Calculations on LaYO2(O2) (space group Cm) with r2SCAN yield a dominant Raman peak position (shifts > 50 cm⁻¹) of 853 1/cm, a Raman scattering efficiency of the strongest peak above 50 cm⁻¹ of 585.2 10⁻⁹ per cm and steradian, a combined scattering efficiency of all Raman peaks above 50 cm⁻¹ (longitudinal optical phonons omitted) of 1029.8 10⁻⁹ per cm and steradian, an integrated intensity of the strongest Raman mode normalized to the total spectral area of 57 % and a highest zone-centre vibrational wavenumber excluding the longitudinal-optical (LO) shift of 853 1/cm.